Computed values

HSE06 gives tetragonal N2ThZn (space group P4/mmm) a conventional cell volume (4 atoms) of 53.84 Å³ and a volume per atom of 13.46 Å³. BLYP predicts that tetragonal K3NaSe8Sn3 (space group P4/nbm) has a conventional cell volume (Z = 2) of 1069 Å³. PBEsol gives Ca4Sn2Te3Se3 (space group C2/m) (remark: doubtful: it relaxed to a cell whose proportions differ from the given one's by over 8%) a conventional cell volume of 686.9 Å³ and a number of formula units Z of 2. vdW-DF-cx gives NaCl-type calcium selenide a conventional cell volume of 203.8 Å³, a number of formula units Z of 4 and a volume per atom of 25.47 Å³.